DFT results

[r²SCAN+rVV10] cubic Cs2NaYbI6 (Fm-3m, No. 225): nearest neighbours (Yb–I) = 2.98 Å, nearest neighbours (Na–I) = 3.05 Å, nearest neighbours (Cs–I) = 4.26 Å
[r2SCAN] Ba2Au17 (R-3m): nearest neighbours (Au–Au) = 2.79 Å, nearest neighbours (Ba–Au) = 3.38 Å
[r2SCAN] tetragonal FeCoIr2 (I-4m2, No. 119): nearest neighbours (Co–Ir) = 2.62 Å, nearest neighbours (Fe–Ir) = 2.62 Å
[r2SCAN] tetragonal Hf2Ni3 (I4/mmm, No. 139): nearest neighbours (Hf–Ni) = 2.61 Å
[r2SCAN] orthorhombic Ce2HfTaN5 (Cmc21, No. 36): nearest neighbours (Ta–N) = 1.93 Å, nearest neighbours (Hf–N) = 2.13 Å, nearest neighbours (Ce–N) = 2.31 Å
[r²SCAN+rVV10] rhombohedral Sn2SbTe (R-3m, No. 166): nearest neighbours (Sn–Sb) = 3.04 Å, nearest neighbours (Sn–Te) = 3.15 Å
[r2SCAN] tetragonal Th2In (I4/mcm, No. 140): nearest neighbours (In–In) = 3.01 Å, nearest neighbours (Th–In) = 3.33 Å
[r2SCAN] V5S4 (I4/m): nearest neighbours (V–S) = 2.37 Å
[r2SCAN] orthorhombic FeCo5 (Cmmm, No. 65): nearest neighbours (Co–Co) = 2.44 Å, nearest neighbours (Fe–Co) = 2.48 Å
[r²SCAN+rVV10] RbPuSnBr6 (P1): nearest neighbours (Pu–Br) = 2.84 Å, nearest neighbours (Sn–Br) = 2.86 Å, nearest neighbours (Rb–Br) = 3.33 Å
[r2SCAN] cubic Er4Ir7Ge6 (Im-3m, No. 229): nearest neighbours (Ir–Ge) = 2.57 Å, nearest neighbours (Er–Ir) = 2.94 Å
[r2SCAN] orthorhombic Ti2IrPt5 (Pbam, No. 55): nearest neighbours (Ti–Pt) = 2.71 Å, nearest neighbours (Ti–Ir) = 2.72 Å, nearest neighbours (Pt–Pt) = 2.75 Å
[r2SCAN] tetragonal Ba2Au4In2Ga (I4/mmm, No. 139): nearest neighbours (Au–Ga) = 2.60 Å, nearest neighbours (Au–In) = 2.92 Å, nearest neighbours (Ba–Au) = 3.41 Å
[r2SCAN] trigonal HfNb3Al2C2 (P3m1, No. 156): nearest neighbours (Nb–C) = 2.19 Å, nearest neighbours (Hf–C) = 2.23 Å, nearest neighbours (Nb–Al) = 2.87 Å
[r²SCAN+rVV10] trigonal RbSrPuCl6 (P-31c, No. 163): nearest neighbours (Pu–Cl) = 2.73 Å, nearest neighbours (Sr–Cl) = 2.88 Å, nearest neighbours (Rb–Cl) = 3.25 Å
[r²SCAN+rVV10] monoclinic Rb2YAcS4 (P2/m, No. 10): nearest neighbours (Y–S) = 2.78 Å, nearest neighbours (Ac–S) = 2.96 Å, nearest neighbours (Rb–S) = 3.29 Å